Calculated properties

With r²SCAN, we obtain for CaNb2Ru3 in #123 an ωp (E ∥ a) of 2.3 eV and a c-axis plasma frequency of 2.4 eV.
Calculations on C42H24N16Te2 in #2 with HSE06+D3(BJ) (remark: doubtful: the cell isn't fully relaxed) yield a calculated minimum vertical band gap of 0.109 eV.